Computed values

C18H46Cl2N2O2Si2 (P-1) / r2SCAN+rVV10 / modulus of elasticity in shear 5.6 GPa / Young's modulus of elasticity 14.6 GPa / Poisson's ratio σ 0.30 / D_calc 1.20 g/cm3 / inverse volume compressibility 11.5 GPa / AU 1.9
serpentine Ni3Ge2O9H4 (P31m) / r2SCAN+U+rVV10 / modulus of elasticity in shear 27.3 GPa / Young's modulus of elasticity 72.4 GPa / Poisson's ratio σ 0.32 / D_calc 4.25 g/cm3 / inverse volume compressibility 67.4 GPa / AU 4.9
MnBa2O3 (C2/c) / r2SCAN+U / modulus of elasticity in shear 36 GPa / Young's modulus of elasticity 93 GPa
Rb2MgCdAs2 (P-4m2) / r2SCAN+rVV10 / modulus of elasticity in shear 16.9 GPa / Young's modulus of elasticity 42.4 GPa / Poisson's ratio σ 0.26 / D_calc 4.46 g/cm3 / inverse volume compressibility 28.6 GPa / AU 1.0
NiRu4Ga5 (P4/mmm) / DFT-r2SCAN / modulus of elasticity in shear 93.6 GPa / Young's modulus of elasticity 245 GPa / Poisson's ratio σ 0.31 / D_calc 10.2 g/cm3 / inverse volume compressibility 215 GPa / AU 0.29
TiPd4Sn (C2/m) / DFT-r2SCAN / modulus of elasticity in shear 40.1 GPa / Young's modulus of elasticity 111 GPa / Poisson's ratio σ 0.39 / D_calc 10.4 g/cm3 / inverse volume compressibility 162 GPa / AU 2.4
CoNi2 (C2/c) / DFT-r2SCAN / modulus of elasticity in shear 106 GPa / Young's modulus of elasticity 273 GPa / Poisson's ratio σ 0.29 / D_calc 9.23 g/cm3 / inverse volume compressibility 220 GPa / AU 1.3
ZrPd3Au4 (Immm) / DFT-r2SCAN / modulus of elasticity in shear 48.8 GPa / Young's modulus of elasticity 133 GPa / Poisson's ratio σ 0.36 / D_calc 14.8 g/cm3 / inverse volume compressibility 163 GPa / AU 0.57